Simulation summary

GW (G0W0 from PBEsol) predicts that Mg2P3Sb (Cmc2_1) has a calculated bandgap of 1.53 eV.

HSE06 predicts that CoGeNiO4 (Imma) has a calculated bandgap of 3.28 eV.